Calculated properties

DFT (r2SCAN) predicts that CuMoO4-III (under biaxial strain of +1% in the (001) plane) has a d_max from Cu to its first coordination shell of 1.981 Å and a strain component in the direction normal to (001) of -0.909 %.